Computed values

According to r2SCAN, monoclinic AlFO₄S (C2/c) has an electron band mass of 0.54 m0.
At the GFN1-xTB (tight binding) level, monoclinic S₆SeTeW₄ (Cm) (remark: doubtful: it relaxed to a cell whose proportions differ from the given one's by over 8%) shows an electron band mass of 0.73 m0.
According to r²SCAN+rVV10, monoclinic cesium chromium uranium selenide Cs₂Cr₂USe₆ (C2/m) has an electron band mass of 1.50 m0.
According to r2SCAN, triclinic Al₂O₉P₂Rb₂ (P1̄) has an electron band mass of 0.49 m0.
At the r²SCAN+U+rVV10 level, monoclinic manganese gold chloride MnAuCl₄ (C2/c) shows an electron band mass of 7.00 m0.
At the rSCAN level, monoclinic barium molybdenum tungsten oxide Ba₂MoWO₈ (P2/c) (superlattice period 2 + 2) shows an electron band mass of 2.47 m0.
At the LDA level, a 2D form of rhombohedral SSeSnZn (R3m) (2-layer stack) (remark: doubtful) shows an electron band mass of 0.15 m0.
At the PBEsol level, monoclinic Br₅Cl₇Cs₄Sn₄ (Pm) shows an electron band mass of 0.82 m0.
According to r2SCAN, tetragonal LiNdOSe (P4/nmm) has an electron band mass of 0.46 m0.
At the r2SCAN level, LaSeCl (F-43m) shows an electron band mass of 2.71 m0.
At the rMS-RPBEl level, Tl2NbSCl5 (I4mm) (remark: doubtful: it relaxed to a cell whose proportions differ from the given one's by over 8%) shows an electron band mass of 2.78 m0.
At the r2SCAN level, tetragonal strontium indium selenide SrIn₂Se₄ (I422) shows an electron band mass of 0.23 m0.